## trigonal In2HfF6 (P-3m1, #164)
r2SCAN+rVV10 results
magnitude of the Hf quadrupole coupling constant: 247 MHz
highest nuclear quadrupole resonance frequency of hafnium: 53.0 MHz
V_zz(F): 6.40 ×10²¹ V/m²
F-site field-gradient asymmetry parameter: 0.01

## layered perovskite K2SrTa2O7
r²SCAN results
static dielectric constant: 42.8